{"compound": "YbFe2O4", "space_group": "R-3m, No. 166", "method": "r2SCAN meta-GGA", "remark": "doubtful", "unit-cell volume (hexagonal axes) [Å³]": 256.1, "number of atoms in the cell": 21}
{"compound": "SrAu", "space_group": "Cmcm", "method": "GGA-PBE", "volume of the unit cell (8 atoms) [Å³]": 241.4}
{"compound": "Zr2AuHg", "space_group": "Fmmm, No. 69", "method": "GGA-PBEsol", "volume of the unit cell (Z = 4) [Å³]": 314.6}
{"compound": "ZrSiS", "space_group": "P4/nmm, No. 129", "method": "GGA-PBEsol", "unit cell volume (Z = 2) [Å³]": 99.27}
{"compound": "Li2B2O3F2", "space_group": "I-4, No. 82", "method": "r2SCAN meta-GGA", "unit cell volume [Å³]": 586.8, "number of formula units Z": 8}
{"compound": "BaY2Si3O10", "space_group": "P2_1/m, No. 11", "method": "r2SCAN meta-GGA", "unit cell volume (32 atoms) [Å³]": 434.9, "volume per atom [Å³]": 13.59}
{"compound": "Co3Cu4", "space_group": "R3m, No. 160", "method": "GGA-PBEsol", "cell volume V (hexagonal axes) [Å³]": 229.3, "number of atoms in the cell": 21}
{"compound": "InPd2Cu", "space_group": "Fm-3m, No. 225", "method": "GGA-PBEsol", "conventional cell volume (16 atoms) [Å³]": 239.9}
{"compound": "CaIr2O6", "space_group": "P-31m, No. 162", "method": "GGA-PBEsol", "remark": "doubtful", "volume of the unit cell [Å³]": 114.8, "number of formula units Z": 1}
{"compound": "Ti2CSn MAX phase", "method": "GGA-PBEsol", "volume of the unit cell [Å³]": 116.3, "number of formula units Z": 2}
{"compound": "SnSiGe2", "space_group": "P31m", "method": "GGA-PBEsol", "unit-cell volume [Å³]": 298.6, "number of formula units Z": 3}
{"compound": "Nb2CAs MAX phase", "method": "revPBE", "unit cell volume [Å³]": 116.7, "number of formula units Z": 2}
{"compound": "Sr2Ni4SnGe3", "space_group": "P-4m2, No. 115", "method": "r2SCAN meta-GGA", "cell volume V [Å³]": 180.4, "number of formula units Z": 1}
{"compound": "K3NaSn4S6", "space_group": "Cm, No. 8", "method": "r²SCAN+rVV10", "unit cell volume (28 atoms) [Å³]": 788.2}
{"compound": "θ-TaN", "space_group": "P-6m2", "method": "r²SCAN+rVV10", "volume of the unit cell (2 atoms) [Å³]": 21.55}
{"compound": "CaMnFeGe2", "space_group": "P4/nmm", "method": "r2SCAN meta-GGA", "unit cell volume (Z = 2) [Å³]": 179.7, "volume per atom [Å³]": 17.97}